r2SCAN+rVV10 predicts that amorphous Ti85Ba10Zr5 oxide (remark: a learned potential made the glass; this method failed its lab check; its conductivities tend to be low) has a κ_AF at 600 K of 1.25 W/mK.
r2SCAN+rVV10 predicts that rhombohedral RbLaS2(10-14) deposited on cubic LiH(100) has a work of separation W_sep of 0.382 J/m², a shortest distance across the interface of 2.47 angstrom and a dipole-induced potential shift at the interface of -0.269 eV.
r2SCAN+U predicts that monoclinic TiNiLi2O4 (space group P2/m, #10) has a computed bandgap energy of 2.15 eV.
r2SCAN+rVV10 with HSE06 band edges predicts that the polar orthorhombic hafnia-structured HfO2(110)/Cu(111) interface has a Φ_Bn of 2.81 eV.